First-principles data

Ta5Au (C2/m)
functional: r2SCAN
mean distance from the Au site to its 14 nearest neighbours: 3.053 Å